1. ordered TiGe0.125Si0.875 (space group P-1), (1-11) slab, top layer GeSi3, then 4 Ti: r²SCAN work function φ 4.44 eV
2. Zr3VTe8 (space group R-3m), free-standing 2D crystal, 2 layers: LDA work function φ 5.23 eV
3. SrRhGe3 (space group I4mm), (101) slab, top layer Sr, then Ge and Rh: r²SCAN work function φ 2.19 eV
4. Zr4Ru (space group I4/m), (101) surface, 12.1 Å film: GGA-PBEsol work function φ 3.30 eV
5. ZrCuSi2 (space group P4/nmm), (100) slab, top layer ZrCuSi2, then ZrCuSi2: r²SCAN work function φ 4.41 eV
6. K6YZr4Se10 (space group R-3m), (0001) surface: r2SCAN+rVV10 work function φ 3.04 eV
7. CoNi (space group Pnma), (210) slab: GGA-PBEsol work function φ 4.98 eV
8. Bi5Ir2O12 (space group C2/m), (001) slab, top layer BiO2, then 2 O: r²SCAN work function φ 4.99 eV
9. Nb2In5, thin (100)-oriented layer, about 10 Å thick, with Al for the outermost In: GGA-PBEsol work function φ 4.17 eV
10. Tb4PtGa12 (space group Im-3m), (110) slab, top layer a half layer of Ga, then 2 Ga and Tb2Ga2: r²SCAN work function φ 4.23 eV
11. YScCu2As4 (space group P4mm), (102) slab, top layer a half layer of As, then Cu: r²SCAN work function φ 4.23 eV
12. Nb5Al2C3 (space group R-3m), (01-12) slab: r2SCAN+rVV10 work function φ 4.06 eV
13. titanium(III) phosphide (space group P6_3/mmc), (10-12) slab: r²SCAN work function φ 3.35 eV
14. C40 tantalum digermanide (space group P6_422), (0001) slab, 6.7 Å film: r²SCAN work function φ 4.39 eV
15. BaInGe (space group P3m1), (11-20) slab, 9.1 Å film: GGA-PBEsol work function φ 3.61 eV
16. ruthenium monoboride (space group P-6m2), (11-22) slab: r²SCAN work function φ 4.37 eV
17. FeCoB (space group Fmmm), (001) slab: r²SCAN work function φ 5.05 eV
18. Sr4Mn3Ge3O15 (space group P6_3/m), (11-20) slab, top layer 3 O, then SrGeO: r²SCAN work function φ 3.27 eV
19. Cu3Al (space group I4/mmm), (001) surface, ending in CuAl over 2 Cu: r²SCAN work function φ 4.47 eV
20. BaRuIrGe2 (space group I-4m2), (100) slab, 4.3 Å film: r2SCAN+SOC work function φ 4.05 eV
21. Cu3Au-type PtCu3, (100) slab, top layer PtCu, then 2 Cu: r²SCAN work function φ 5.22 eV
22. La2NiRhZn4 (space group Amm2), (100) slab, top layer a half layer of Zn, then Zn and LaRh: r²SCAN work function φ 3.89 eV
23. Ca3Al2Si2 (space group Immm), (010) slab, 4.5 Å film: GGA-PBEsol work function φ 2.71 eV
24. Nb4VMn5 (space group P4/mmm), (101) slab, 8.8 Å film: AM05 work function φ 3.17 eV